{"compound": "Co₃FeP₄O₁₆", "space_group": "Pm, monoclinic", "method": "r2SCAN+U and HSE06", "remark": "signs depend on the cell's orientation", "piezoelectric stress coefficient e11 [C/m2]": 0.15, "piezoelectric stress coefficient e12 [C/m2]": 0.00, "piezoelectric stress coefficient e13 [C/m2]": 0.01, "piezoelectric stress coefficient e15 [C/m2]": 0.08, "piezoelectric stress coefficient e24 [C/m2]": -0.10, "piezoelectric stress coefficient e26 [C/m2]": -0.06}